{"compound": "TaNiP", "space_group": "Pnma, no. 62", "system": "electron carriers", "method": "HSE06 + SOC", "S (900 K, doping 1e+18 cm⁻³) [uV/K]": 4, "S (900 K, doping 1e+19 cm⁻³) [uV/K]": 3, "S (900 K, doping 1e+20 cm⁻³) [uV/K]": -10, "S (900 K, doping 1e+21 cm⁻³) [uV/K]": -74}
{"compound": "Nb2C", "space_group": "P-3m1, no. 164", "system": "electron carriers", "method": "r²SCAN + SOC", "remark": "The undoped crystal's own electrons and holes change the coefficient by 10 μV/K or more up to 10²¹ per cm³ at 300 K, up to 10²¹ at 600 K and up to 10²¹ at 900 K, and the second set's often at heavier doping and lower temperature too. Those values hang on the overlap, and on giving electrons and holes the same relaxation time. r2SCAN can close a real gap. HSE06 gives these bands no gap", "S (900 K, doping 1e+18 cm⁻³) [uV/K]": -42, "S (900 K, doping 1e+19 cm⁻³) [uV/K]": -42, "S (900 K, doping 1e+20 cm⁻³) [uV/K]": -42, "S (900 K, doping 1e+21 cm⁻³) [uV/K]": -48}
{"compound": "CaSeO3", "space_group": "P2_1/c, no. 14", "system": "holes", "method": "r²SCAN + SOC", "S (900 K, doping 1e+18 cm⁻³) [uV/K]": 833, "S (900 K, doping 1e+19 cm⁻³) [uV/K]": 635, "S (900 K, doping 1e+20 cm⁻³) [uV/K]": 436, "S (900 K, doping 1e+21 cm⁻³) [uV/K]": 235}
{"compound": "SrZrWO6", "space_group": "P-31c, no. 163", "system": "electron carriers", "method": "HSE06 + SOC", "remark": "The electrons are so heavy that they may hop rather than move in bands, which the calculation assumes", "S (900 K, doping 1e+18 cm⁻³) [uV/K]": -834, "S (900 K, doping 1e+19 cm⁻³) [uV/K]": -636, "S (900 K, doping 1e+20 cm⁻³) [uV/K]": -438, "S (900 K, doping 1e+21 cm⁻³) [uV/K]": -241}
{"compound": "Au2HfTe3", "space_group": "C2/m, no. 12", "system": "holes", "method": "HSE06 + SOC", "S (900 K, doping 1e+18 cm⁻³) [uV/K]": 46, "S (900 K, doping 1e+19 cm⁻³) [uV/K]": 395, "S (900 K, doping 1e+20 cm⁻³) [uV/K]": 275, "S (900 K, doping 1e+21 cm⁻³) [uV/K]": 107}
{"compound": "AgGaSnTe4", "space_group": "I-4", "system": "holes", "method": "HSE06 + SOC", "S (900 K, doping 1e+18 cm⁻³) [uV/K]": 571, "S (900 K, doping 1e+19 cm⁻³) [uV/K]": 394, "S (900 K, doping 1e+20 cm⁻³) [uV/K]": 228, "S (900 K, doping 1e+21 cm⁻³) [uV/K]": 103}
{"compound": "keatite (SiO2)", "space_group": "P4_32_12, no. 96", "system": "holes", "method": "r²SCAN + SOC", "remark": "The holes are so heavy that they may hop rather than move in bands, which the calculation assumes", "S (900 K, doping 1e+18 cm⁻³) [uV/K]": 856, "S (900 K, doping 1e+19 cm⁻³) [uV/K]": 658, "S (900 K, doping 1e+20 cm⁻³) [uV/K]": 460, "S (900 K, doping 1e+21 cm⁻³) [uV/K]": 262}
{"compound": "SnGe3Te4", "space_group": "Pmn2_1, no. 31", "system": "holes", "method": "r²SCAN + SOC", "remark": "The undoped crystal's own electrons and holes change the coefficient by 10 μV/K or more up to 10¹⁸ per cm³ at 600 K and up to 10¹⁹ at 900 K, and the second set's often at heavier doping and lower temperature too. Those values hang on the gap, and on giving electrons and holes the same relaxation time. r2SCAN usually makes a gap too narrow. HSE06 gives these bands a gap of 0.64 eV", "S (900 K, doping 1e+18 cm⁻³) [uV/K]": 155, "S (900 K, doping 1e+19 cm⁻³) [uV/K]": 307, "S (900 K, doping 1e+20 cm⁻³) [uV/K]": 264, "S (900 K, doping 1e+21 cm⁻³) [uV/K]": 106}
{"compound": "LiAlCl4", "space_group": "P21/c", "system": "holes", "method": "HSE06 + SOC", "remark": "The holes are so heavy that they may hop rather than move in bands, which the calculation assumes", "S (900 K, doping 1e+18 cm⁻³) [uV/K]": 864, "S (900 K, doping 1e+19 cm⁻³) [uV/K]": 666, "S (900 K, doping 1e+20 cm⁻³) [uV/K]": 468, "S (900 K, doping 1e+21 cm⁻³) [uV/K]": 269}
{"compound": "Rb2Sr(SeO4)2", "space_group": "R-3m, no. 166", "system": "holes", "method": "r²SCAN + SOC", "remark": "The holes are so heavy that they may hop rather than move in bands, which the calculation assumes", "S (900 K, doping 1e+18 cm⁻³) [uV/K]": 906, "S (900 K, doping 1e+19 cm⁻³) [uV/K]": 708, "S (900 K, doping 1e+20 cm⁻³) [uV/K]": 510, "S (900 K, doping 1e+21 cm⁻³) [uV/K]": 312}
{"compound": "BaCaGa4O8", "space_group": "Imm2, no. 44", "system": "holes", "method": "HSE06 + SOC", "S (900 K, doping 1e+18 cm⁻³) [uV/K]": 835, "S (900 K, doping 1e+19 cm⁻³) [uV/K]": 637, "S (900 K, doping 1e+20 cm⁻³) [uV/K]": 439, "S (900 K, doping 1e+21 cm⁻³) [uV/K]": 246}
{"compound": "MgB2C2", "space_group": "Cmce", "system": "electrons", "method": "r²SCAN + SOC", "remark": "The undoped crystal's own electrons and holes change the coefficient by 10 μV/K or more up to 10¹⁸ per cm³ at 900 K, and the second set's often at heavier doping and lower temperature too. Those values hang on the gap, and on giving electrons and holes the same relaxation time. r2SCAN usually makes a gap too narrow. HSE06 gives these bands a gap of 1.85 eV", "S (900 K, doping 1e+18 cm⁻³) [uV/K]": -719, "S (900 K, doping 1e+19 cm⁻³) [uV/K]": -535, "S (900 K, doping 1e+20 cm⁻³) [uV/K]": -341, "S (900 K, doping 1e+21 cm⁻³) [uV/K]": -165}
{"compound": "Pb3O4", "space_group": "Pbam", "system": "holes", "method": "r²SCAN + SOC", "S (900 K, doping 1e+18 cm⁻³) [uV/K]": 585, "S (900 K, doping 1e+19 cm⁻³) [uV/K]": 390, "S (900 K, doping 1e+20 cm⁻³) [uV/K]": 208, "S (900 K, doping 1e+21 cm⁻³) [uV/K]": 101}
{"compound": "In4As3P", "space_group": "Pmm2, no. 25", "system": "electron carriers", "method": "HSE06 + SOC", "S (900 K, doping 1e+18 cm⁻³) [uV/K]": -250, "S (900 K, doping 1e+19 cm⁻³) [uV/K]": -110}
{"compound": "Er2Si2O7", "space_group": "C2/m, no. 12", "system": "electron carriers", "method": "HSE06", "S (900 K, doping 1e+18 cm⁻³) [uV/K]": -546, "S (900 K, doping 1e+19 cm⁻³) [uV/K]": -349, "S (900 K, doping 1e+20 cm⁻³) [uV/K]": -165}
{"compound": "Ag2SiF6", "space_group": "C2/m", "system": "holes", "method": "HSE06 + SOC", "remark": "The holes are so heavy that they may hop rather than move in bands, which the calculation assumes", "S (900 K, doping 1e+18 cm⁻³) [uV/K]": 940, "S (900 K, doping 1e+19 cm⁻³) [uV/K]": 741, "S (900 K, doping 1e+20 cm⁻³) [uV/K]": 543, "S (900 K, doping 1e+21 cm⁻³) [uV/K]": 345}
{"compound": "Rb2SnAs2", "space_group": "Ibam, no. 72", "system": "holes", "method": "r²SCAN + SOC", "remark": "The undoped crystal's own electrons and holes change the coefficient by 10 μV/K or more up to 10¹⁸ per cm³ at 900 K, and the second set's often at heavier doping and lower temperature too. Those values hang on the gap, and on giving electrons and holes the same relaxation time. r2SCAN usually makes a gap too narrow", "S (900 K, doping 1e+18 cm⁻³) [uV/K]": 692, "S (900 K, doping 1e+19 cm⁻³) [uV/K]": 521, "S (900 K, doping 1e+20 cm⁻³) [uV/K]": 326, "S (900 K, doping 1e+21 cm⁻³) [uV/K]": 150}
{"compound": "BaAl4S7", "space_group": "Pmn21", "system": "electrons", "method": "r²SCAN + SOC", "S (900 K, doping 1e+18 cm⁻³) [uV/K]": -625, "S (900 K, doping 1e+19 cm⁻³) [uV/K]": -428, "S (900 K, doping 1e+20 cm⁻³) [uV/K]": -244, "S (900 K, doping 1e+21 cm⁻³) [uV/K]": -106}
{"compound": "orthorhombic TiNiSi", "space_group": "Pnma, no. 62", "system": "electron carriers", "method": "HSE06 + SOC", "S (900 K, doping 1e+18 cm⁻³) [uV/K]": -17, "S (900 K, doping 1e+19 cm⁻³) [uV/K]": -17, "S (900 K, doping 1e+20 cm⁻³) [uV/K]": -24, "S (900 K, doping 1e+21 cm⁻³) [uV/K]": -62}
{"compound": "LuVO4", "space_group": "Cmcm, no. 63", "system": "electron carriers", "method": "r²SCAN + SOC", "S (900 K, doping 1e+18 cm⁻³) [uV/K]": -710, "S (900 K, doping 1e+19 cm⁻³) [uV/K]": -512, "S (900 K, doping 1e+20 cm⁻³) [uV/K]": -317, "S (900 K, doping 1e+21 cm⁻³) [uV/K]": -148}
{"compound": "Nb2Ru3Si2", "space_group": "R3m, no. 160", "system": "holes", "method": "r²SCAN + SOC", "remark": "The undoped crystal's own electrons and holes change the coefficient by 10 μV/K or more up to 10¹⁸ per cm³ at 300 K, up to 10²⁰ at 600 K and up to 10²⁰ at 900 K, and the second set's often at heavier doping and lower temperature too. Those values, of which some even have their sign reversed, hang on the gap, and on giving electrons and holes the same relaxation time. HSE06 gives these bands a gap of 0.65 eV", "S (900 K, doping 1e+18 cm⁻³) [uV/K]": -82, "S (900 K, doping 1e+19 cm⁻³) [uV/K]": -57, "S (900 K, doping 1e+20 cm⁻³) [uV/K]": 175, "S (900 K, doping 1e+21 cm⁻³) [uV/K]": 197}
{"compound": "TiNb(PO4)3", "space_group": "R3c, no. 161", "system": "holes", "method": "HSE06 + SOC", "remark": "The holes are so heavy that they may hop rather than move in bands, which the calculation assumes", "S (900 K, doping 1e+18 cm⁻³) [uV/K]": 825, "S (900 K, doping 1e+19 cm⁻³) [uV/K]": 627, "S (900 K, doping 1e+20 cm⁻³) [uV/K]": 428, "S (900 K, doping 1e+21 cm⁻³) [uV/K]": 231}
{"compound": "CH3CsN2O", "space_group": "P2_12_12_1, no. 19", "system": "electron carriers", "method": "r²SCAN + SOC", "S (900 K, doping 1e+18 cm⁻³) [uV/K]": -633, "S (900 K, doping 1e+19 cm⁻³) [uV/K]": -436, "S (900 K, doping 1e+20 cm⁻³) [uV/K]": -246, "S (900 K, doping 1e+21 cm⁻³) [uV/K]": -99}
{"compound": "Be2SeS", "space_group": "I-42d, no. 122", "system": "electron carriers", "method": "r²SCAN + SOC", "S (900 K, doping 1e+18 cm⁻³) [uV/K]": -612, "S (900 K, doping 1e+19 cm⁻³) [uV/K]": -414, "S (900 K, doping 1e+20 cm⁻³) [uV/K]": -223, "S (900 K, doping 1e+21 cm⁻³) [uV/K]": -73}